compound	symmetry	method	result
tetragonal AuGaO2	P42/mmc, no. 131	DFT-r2SCAN	conventional cell volume (Z = 2) 117.3 Å³
tetragonal BaMn2As2	I4/mmm, no. 139	DFT (LDA)	unit cell volume 187.7 Å³; number of atoms in the cell 10
hexagonal NaIr3B2	P6/mmm, no. 191	DFT-r2SCAN	cell volume 78.00 Å³; number of atoms in the cell 6
CdZnS4	P21/c	HSEsol	cell volume V 224.6 Å³; number of formula units Z 2; volume per atom 18.72 Å³
monoclinic SnGe2SiO8	C2/m, no. 12	DFT-r2SCAN	unit cell volume 228.9 Å³; number of formula units Z 2
Janus SnSSe	P3m1	PBE+D3(BJ)	volume of the unit cell 71.76 Å³; number of atoms in the cell 3; volume per atom 23.92 Å³
tetragonal Zr2PdAu3	P4mm, no. 99	DFT-r2SCAN	unit-cell volume (Z = 1) 110.0 Å³
tetragonal SrInAlO4	I4mm, no. 107	DFT-r2SCAN	unit cell volume (Z = 2) 164.9 Å³
trigonal Li3CaSi8	P-3m1, no. 164	DFT-r2SCAN	volume of the conventional unit cell 234.6 Å³; number of formula units Z 1
CaNb2Al4	I4/mmm	DFT-r2SCAN	volume of the unit cell (14 atoms) 263.1 Å³
orthorhombic Hf3In5	Pmmm, no. 47	DFT-r2SCAN	unit cell volume (8 atoms) 173.4 Å³
cubic Mg2Co6C	Fm-3m, no. 225	DFT-r2SCAN	cell volume V 405.4 Å³; number of atoms in the cell 36
tetragonal La4AgAu	P4/mcc, no. 124	DFT-r2SCAN	cell volume (12 atoms) 380.6 Å³; volume per atom 31.72 Å³
tetragonal TaMoO4	P-421m, no. 113	r²SCAN+U	unit-cell volume 144.0 Å³; number of atoms in the cell 12
cubic LiAg2Zn	Fm-3m, no. 225	DFT-PBEsol	unit-cell volume (16 atoms) 239.1 Å³
monoclinic Pd5PtC2	C2, no. 5	DFT-r2SCAN	cell volume 211.6 Å³; number of formula units Z 2